Simulation summary

We ran DFT (PBE) on ZrTiSi2 [Pmn21] and found that its unit-cell volume is 130.8 Å³, its number of atoms in the cell is 8 and its volume per atom is 16.36 Å³.
When In5CuSr [#139] is calculated with DFT (r2SCAN), the unit-cell volume (Z = 12) is 2153 Å³.
When GaAs [P63/mmc] is calculated with DFT (r2SCAN), the unit-cell volume is 76.46 Å³ and the number of atoms in the cell is 4.
We ran r2SCAN+rVV10 on MnRu2Ge [#225] and found that its unit-cell volume (Z = 4) is 211.0 Å³.
We ran DFT (r2SCAN) on SnGeSeTe [R3m] and found that its unit-cell volume (hexagonal axes) is 337.8 Å³, its number of formula units Z is 3 and its volume per atom is 28.15 Å³.
We ran r2SCAN+rVV10+SOC on Sn8Ca3Ba [#155] and found that its unit-cell volume (hexagonal axes) is 1184 Å³, its number of formula units Z is 3 and its volume per atom is 32.90 Å³.
When K3SbSeS3 [#161] is calculated with r2SCAN+rVV10, the unit-cell volume (hexagonal axes, 48 atoms) is 1401 Å³ and the volume per atom is 29.18 Å³.
We ran DFT (r2SCAN) on Cu6PdO8 [Immm] and found that its unit-cell volume is 339.9 Å³ and its number of atoms in the cell is 30.
When V6BaO11 [#194] is calculated with B3LYP, the unit-cell volume (36 atoms) is 401.8 Å³ and the volume per atom is 11.16 Å³.
When CsCdSbP2 [C2/m] is calculated with DFT (PBEsol), the unit-cell volume is 589.9 Å³ and the number of atoms in the cell is 20.
When Au3MoP2 [#6] is calculated with r2SCAN+rVV10, the unit-cell volume (Z = 12) is 1157 Å³.
We ran MACE-MPA-0 (machine-learned potential) on Mn3As2O8 [P-1] (remark: not the ground state) and found that its unit-cell volume (Z = 1) is 181.1 Å³.
When kesterite SnZnCu2Se4 [#82] is calculated with DFT (LDA), the unit-cell volume is 354.3 Å³ and the number of atoms in the cell is 16.
We ran r2SCAN+D3(BJ) on WMoSe3Te [P3m1] and found that its unit-cell volume is 129.8 Å³ and its number of atoms in the cell is 6.
When AcAlCl6 [C2] is calculated with r2SCAN+rVV10, the unit-cell volume is 962.9 Å³, the number of atoms in the cell is 32 and the volume per atom is 30.09 Å³.
When Cr7O12 [#1] is calculated with r2SCAN+U, the unit-cell volume (19 atoms) is 189.0 Å³ and the volume per atom is 9.950 Å³.
We ran MACE-MPA-0 (machine-learned potential) on Sc2MgSeSTe2 [#1] and found that its unit-cell volume is 229.9 Å³ and its number of atoms in the cell is 7.
We ran DFT (r2SCAN) on alpha-AlLi5O4 and found that its unit-cell volume is 732.8 Å³ and its number of formula units Z is 8.
When NdSb2O4Cl [#123] is calculated with BEEF-vdW, the unit-cell volume is 135.4 Å³ and the number of formula units Z is 1.
When FeV3N [#63] is calculated with hybrid DFT (HSE06), the unit-cell volume is 213.7 Å³, the number of atoms in the cell is 20 and the volume per atom is 10.69 Å³.
When LiPuSn2Se4 [P2/m] is calculated with r2SCAN+rVV10, the unit-cell volume is 206.6 Å³ and the number of atoms in the cell is 8.
When HgZnS2 [P3m1] is calculated with SevenNet-l3i5 (machine-learned potential), the unit-cell volume is 470.3 Å³ and the number of atoms in the cell is 20.
When CdSrF4 [#63] is calculated with DFT (PBEsol), the unit-cell volume (24 atoms) is 414.3 Å³ and the volume per atom is 17.26 Å³.
When PdPt3Si4 [Pm] is calculated with DFT (PBEsol), the unit-cell volume (Z = 1) is 118.4 Å³.